First-principles data

When Sr₂Mn₂O₅ (Pbam, orthorhombic) is calculated with r2SCAN+U, the total spin moment is 0.00 μB/formula unit.
We ran r²SCAN on bismuth uranate (Bi₂UO₆) (P-3m1, trigonal) and found that its total spin moment is 0.00 μB/formula unit.